Compound & Space group & Case & Functional & Remark & Net magnetic moment [μB/atom] \\
\hline
triclinic DyMo$_{4}$Tc$_{2}$Se$_{8}$ & P$\bar{1}$ & - & DFT-r2SCAN & 4f moments left out; the magnetic order is undecided & 0.03 \\
ZrMoN2 & Pnma & - & DFT-r2SCAN & - & 0.00 \\
rhombohedral NiO & R$\bar{3}$m & - & TM & - & 0.00 \\
tetragonal TlFeBr$_{4}$ & I4$_{1}$/amd & - & r2SCAN+U+rVV10 & - & 0.00 \\
YCu3Pt4O12 & Im-3 & - & DFT-r2SCAN & - & 0.11 \\
orthorhombic CaMnOSe & Pnma & - & DFT-r2SCAN & - & 0.00 \\
FeVF6 & R-3 & - & r2SCAN+U & - & 0.38 \\
Th2PdSi3 & Fmmm & - & DFT-r2SCAN & - & 0.00 \\
hexagonal SrRh$_{6}$As$_{4}$ & P$\bar{6}$m2 & - & DFT-r2SCAN & - & 0.00 \\
monoclinic Li$_{3}$Y$_{2}$InF$_{12}$ & P2/c & - & DFT-r2SCAN & - & 0.00 \\
cubic ErZrRu$_{2}$ & Fm$\bar{3}$m & - & r2SCAN+U & 4f moments left out & 0.00 \\
monoclinic Fe$_{2}$CoRuSb$_{8}$ & P2/m & - & DFT-r2SCAN & - & 0.04 \\
Na2BiSnBr8 & P2/m & - & r2SCAN+rVV10 & - & 0.00 \\
orthorhombic Ge$_{2}$N$_{3}$H & Cmc2$_{1}$ & - & DFT-r2SCAN & - & 0.00 \\
orthorhombic MnFeCo$_{3}$Ni$_{3}$ & Cccm & biaxial ε$_{∥}$ = +2%, (001) plane & DFT-r2SCAN & - & 1.74 \\
rhombohedral CoAgCu$_{3}$ & R3m & biaxial ε$_{∥}$ = -1%, (0001) plane & vdW-DF-C09 & - & 0.30 \\
trigonal Li$_{2}$MoF$_{6}$ & P312 & - & DFT-PBEsol & - & 0.22 \\
γ-GaSe & R3m & - & r2SCAN+D4 & - & 0.00 \\
trigonal Sn$_{3}$Mn$_{3}$Se$_{2}$Te$_{4}$ & P3m1 & - & DFT-HSE06 & - & 1.21 \\
monoclinic CsPaBr$_{4}$ & C2/m & - & r2SCAN+rVV10 & - & 0.33 \\
monoclinic NiMn$_{5}$Cl$_{12}$ & C2/m & - & r2SCAN+U+rVV10 & - & 0.72 \\
trigonal CsHgCrBr$_{6}$ & P312 & - & r2SCAN+U+rVV10 & - & 0.00 \\
rhombohedral NiCN$_{2}$ & R$\bar{3}$m & - & r2SCAN+rVV10 & - & 0.00 \\
trigonal ScZrTa$_{2}$Fe$_{8}$ & P3m1 & - & DFT-r2SCAN & - & 1.27 \\
LaGe3N5 & P21/c & - & DFT-r2SCAN & - & 0.00 \\
cubic FeNbF$_{6}$ & Fm$\bar{3}$m & external pressure of 1.5 GPa & rVV10 & - & 0.38 \\
rhombohedral SrOsF$_{6}$ & R$\bar{3}$ & - & WC & - & 0.25 \\
Ga2CrTe4 & P-3m1 & - & r2SCAN+rVV10 & - & 0.53 \\
HfNi2P2 & P-3m1 & - & DFT-r2SCAN & - & 0.00 \\
Rb2IrCl4F2 & C2/m & - & r2SCAN+rVV10 & - & 0.11 \\
monoclinic WAl$_{4}$ & Cm & - & DFT-r2SCAN & - & 0.00 \\
trigonal Ba$_{2}$Cu$_{2}$AlF$_{11}$ & P3$_{2}$ & - & DFT-r2SCAN & - & 0.00 \\